Simulation summary

Task: estimate the r2SCAN result for Rh₇Sc₄P₆ (space group Im3̄m).
Answer: shortest Rh–P distance 2.45 angstrom and shortest Sc–Rh distance 2.80 angstrom

Q: What does r2SCAN give for Cu3Ni3S8 (space group R-3m)?
A: The shortest Cu–S distance is 2.24 angstrom and the shortest Ni–S distance is 2.28 angstrom.

Q: What does r2SCAN give for Rb2S2O3·H2O (space group C2/m)?
A: The shortest H–O distance is 0.96 angstrom, the shortest S–O distance is 1.47 angstrom, the smallest sulfur–sulfur separation d_min is 2.05 angstrom and the shortest Rb–O distance is 2.85 angstrom.

Task: estimate the r2SCAN result for Be₂Ag₂F₇ (space group C2/m).
Answer: shortest Be–F distance 1.54 angstrom and shortest Ag–F distance 2.21 angstrom